Rb2NbF6(0001) surface (P-3m1, trigonal), Rb termination above 3 F / r²SCAN / theoretical gap at face 0.89 eV